Simulation summary

DFT-r2SCAN run on monoclinic SrW2S6 in C2/m finished: mean bond length between the S site and its 2 nearest neighbours = 2.405 angstrom